Compound & Space group & Method & Result \\
\hline
ordered Sr0.5Ca0.5HfO3 & #123 & DFT-PBE & unit cell volume 141.1 Å³; number of atoms in the cell 10 \\
CoNiAl6 & #187 & EAM (force field) & unit cell volume (8 atoms) 131.5 Å³ \\